Sc6Sb3TeSe2 [C2/m]
functional: r2SCAN
ε″ (interband, 0.5 eV): 12
ε″ (interband, 0.75 eV): 5.1
ε″ (interband, 1 eV): 5.2
ε″ (interband, 1.25 eV): 6.8
ε″ (interband, 1.5 eV): 8.2
ε″ (interband, 2 eV): 8.8

Li2CuCo2O6 [C2/m, No. 12]
functional: r2SCAN
modulus of elasticity in shear: 66 GPa
Young modulus: 167 GPa

RbTiNbO5 [Pnma, No. 62]
functional: r2SCAN
me*: 1.60 m_e

CuIn3As2Se2 [P-4m2, No. 115]
functional: r2SCAN+rVV10
occupied As 4s band centre relative to EF: -11.11 eV
arsenic 4p occupation number per atom: 3.8
occupied As 4p band centre relative to EF: -3.10 eV
selenium 4p occupation number per atom: 4.6
occupied Se 4p band centre relative to EF: -3.50 eV

tetragonal cerium dicarbide(110) surface [I4/mmm, No. 139], 13.1 Å film
functional: r2SCAN
mean nearest-neighbor separation: 1.703 angstrom
vertical distance between the film's topmost and bottommost nuclei: 10.75 angstrom
smallest interatomic separation: 1.292 angstrom

SrCl2·2H2O [C2/c, No. 15], mobile holes (h⁺)
functional: r2SCAN+SOC
peak thermoelectric power factor per relaxation time at room temperature: 11 ×10¹⁰ W/(m K² s)
peak thermoelectric power factor per relaxation time at 600 K: 18 ×10¹⁰ W/(m K² s)
peak thermoelectric power factor per relaxation time at 900 K: 20 ×10¹⁰ W/(m K² s)

Pd3Pb2Se2 [R-3m]
functional: r2SCAN
ratio of absorption cross-section to particle volume for a small sphere suspended in water at wavelengths of 400 to 700 nm: 13 μm²/μm³
ratio of absorption cross-section to particle volume for a small sphere suspended in water at wavelengths of 700 to 1350 nm: 5.5 μm²/μm³

Ag2HgSiTe2Se2 [C2], interstitial Ga
functional: r2SCAN+rVV10, against HSE06's band edges
donor depth below Ec: 0.15 eV
acceptor level above the VBM: 0.85 eV
ionization energy of the deepest defect level, measured from the nearer band edge: 0.30 eV

SiSn [P63mc, No. 186]
functional: HSE06
lowest zone-center optical phonon frequency (negative if imaginary): 38.22 cm⁻¹

a-As–Sb–S (19 at.% As, 50 at.% Sb and 31 at.% S)
functional: r2SCAN with HSE06's shift
remark: a learned potential made the glass; this method failed a lab check: Tauc gap, between like materials
computed Tauc band gap: 0.542 eV

La3Au8In3 [Immm, No. 71]
functional: r2SCAN
mean Bader atomic volume of lanthanum: 22.3 Å^3
mean Bader atomic volume of gold: 24.1 Å^3
mean Bader atomic volume of indium: 20.4 Å^3

BiRuO4 [Pc, No. 7], at 300 K
functional: r2SCAN
κL along a: 1.6 W/(m K)
lattice thermal conductivity along the b axis: 2.1 W/(m K)
c-axis lattice thermal conductivity: 3.4 W/(m K)